Calculated properties

- V2SnO5 in Pmmn, no. 59: r2SCAN+U+rVV10 cell volume V (16 atoms) 198.4 Å³
- AuLi2Si in F-43m, no. 216: optB88-vdW unit-cell volume 225.6 Å³, number of formula units Z 4